1. interface between ScPt₃ and SiGe (110): r2SCAN meta-GGA interface energy E_int -0.31 J m-2
2. interface between RhSn₂ and SiGe (100): r2SCAN meta-GGA interface energy E_int 0.67 J m-2
3. Au on InGaAs2(110): r2SCAN meta-GGA interface energy E_int 0.526 J m-2
4. interface between HfSi and InGaAs₂ (110): r2SCAN meta-GGA interface energy E_int 1.00 J m-2
5. interface between Nb₃Ga₂ and Ge (100): r2SCAN meta-GGA interface energy E_int 1.16 J m-2
6. HfZn2 on 3C-SiC(001): r2SCAN meta-GGA interface energy E_int 1.61 J m-2
7. Mo3Ge on GaN(10-10): r2SCAN meta-GGA interface energy E_int 1.83 J m-2
8. interface between Hf₂Si and AlN (0001̄): r2SCAN meta-GGA interface energy E_int 2.06 J m-2
9. interface between NiBi₂ and GaN (101̄0): r2SCAN meta-GGA interface energy E_int 1.43 J m-2
10. interface between Ni₃Ge and O-terminated diamond (110): r2SCAN meta-GGA interface energy E_int 1.76 J m-2
11. ScPt3 on AlGaN2(0001): r2SCAN meta-GGA interface energy E_int 0.84 J m-2
12. interface between W₅Si₃ and GaN (101̄0): r2SCAN meta-GGA interface energy E_int 1.82 J m-2
13. Tl on BeTe(110): r2SCAN meta-GGA interface energy E_int 0.19 J m-2
14. interface between GdB₆ and GaN (0001̄): r2SCAN meta-GGA interface energy E_int 1.11 J m-2
15. Zr3Ga2 on diamond(110): r2SCAN meta-GGA interface energy E_int 3.10 J m-2
16. interface between Sc₂Pt and 3C-SiC (100): r2SCAN meta-GGA interface energy E_int 1.41 J m-2
17. interface between NiGe and 3C-SiC (100): r2SCAN meta-GGA interface energy E_int 1.61 J m-2
18. interface between CaSi₂ and 4H-SiC (0001̄): r2SCAN meta-GGA interface energy E_int 1.40 J m-2
19. Sr5Si3 on Si(001), with segregated Ga: r2SCAN meta-GGA interface energy E_int 0.14 J m-2
20. TaIr on c-BN(110): r2SCAN meta-GGA interface energy E_int 3.58 J m-2
21. interface between NbSi₂ and CdSe (0001): r2SCAN meta-GGA interface energy E_int 1.53 J m-2
22. VNi2Ga on O-terminated diamond(001): r2SCAN meta-GGA interface energy E_int -1.82 J m-2
23. interface between NiGa and InAs (110): r2SCAN meta-GGA interface energy E_int 0.93 J m-2
24. interface between W₅Si₃ and Ga₂AsSb (001): r2SCAN meta-GGA interface energy E_int 1.40 J m-2